## tetragonal TaCuAl2 (space group No. 123), (111) facet
r²SCAN results
surface energy per unit area: 2.04 J/m^2

## Ca2RhN2 (space group I4/mmm)
r²SCAN results
D(E_F): 0.56 per eV per atom

## CaFe2O4-type strontium scandate, native O interstitial
r²SCAN with HSE06 band edges results
remark: further charges may be stable
E(0/2-) - E_VBM: 2.78 eV
E_CBM - E(0/2-): 2.38 eV

## 1L-TeO2/1L-HfS3
r²SCAN+rVV10 with HSE06 band edges results
remark: this method failed a lab check: barrier for holes
valence band lineup (HfS3 measured from TeO2): 0.040 eV